* Fe2Ti2O7 (space group C2/m): r2SCAN+U and HSE06 low-frequency dielectric constant 19.8